At the r2SCAN level, SrAl2Se4 (space group Cccm) shows a phonon-induced slope of Eg(T) at room temperature without thermal expansion of -0.64 meV/K, an electron-phonon zero-point renormalization of the band gap (fixed lattice) of -138 meV and a phonon-induced band gap shift at room temperature (fixed lattice, including zero-point motion) of -272 meV. According to r2SCAN, Sc4C3 (space group I-43d) has a lattice dilation term of the bandgap temperature coefficient at room temperature of 0.07 meV/K, a ΔEg from zero-point lattice expansion of 18 meV and a thermal expansion contribution to the band gap renormalization at room temperature (including zero-point expansion) of 29 meV. At the r2SCAN level, sinoite (Si2ON2) shows a lattice dilation term of the bandgap temperature coefficient at room temperature of -0.03 meV/K, a ΔEg from zero-point lattice expansion of -70 meV and a thermal expansion contribution to the band gap renormalization at room temperature (including zero-point expansion) of -72 meV. At the r2SCAN level, hexagonal GaTe shows a phonon-induced slope of Eg(T) at room temperature without thermal expansion of -0.23 meV/K, an electron-phonon zero-point renormalization of the band gap (fixed lattice) of -29 meV and a phonon-induced band gap shift at room temperature (fixed lattice, including zero-point motion) of -84 meV. According to r2SCAN, Hf3GeO8 (space group I-42m) has a phonon-induced slope of Eg(T) at room temperature without thermal expansion of -0.88 meV/K, an electron-phonon zero-point renormalization of the band gap (fixed lattice) of -522 meV and a phonon-induced band gap shift at room temperature (fixed lattice, including zero-point motion) of -670 meV. According to r2SCAN, AgAuP3 (space group C2/m) (remark: By 300 K the gap moves by over half of itself, which is too much for a theory of second order) has a phonon-induced slope of Eg(T) at room temperature without thermal expansion of 0.27 meV/K, an electron-phonon zero-point renormalization of the band gap (fixed lattice) of -7 meV and a phonon-induced band gap shift at room temperature (fixed lattice, including zero-point motion) of 68 meV. At the r2SCAN level, CdI2-type HfS2 shows a phonon-induced slope of Eg(T) at room temperature without thermal expansion of -0.21 meV/K, an electron-phonon zero-point renormalization of the band gap (fixed lattice) of -118 meV and a phonon-induced band gap shift at room temperature (fixed lattice, including zero-point motion) of -146 meV.